r²SCAN+rVV10 run on Mg3Zr4 (P6_3/m, #176) finished: density of electronic states g(E) within roughly 0.4 eV on either side of the Fermi level = 0.813 states/eV per atom
HSE06 hybrid DFT run on ScPd6Ge2 (P-62m) finished: density of electronic states g(E) within roughly 0.4 eV on either side of the Fermi level = 0.217 states/eV per atom
DFT (PBEsol) run on PdHgIn4 (Imma) finished: density of electronic states g(E) within roughly 0.4 eV on either side of the Fermi level = 0.353 states/eV per atom, energy per atom referenced to the P4/mmm atomic arrangement = 2.089 meV/atom
r2SCAN meta-GGA run on Sc3Sb2S (P-3m1), neutral Sb vacancy, 24-atom cell finished: density of electronic states g(E) within roughly 0.4 eV on either side of the Fermi level = 0.434 states/eV per atom